r2SCAN gives trigonal TiHfCN [P3m1, trigonal] a lowest Γ-point phonon frequency excluding acoustic modes (imaginary reported as negative) of 193.0 cm⁻¹.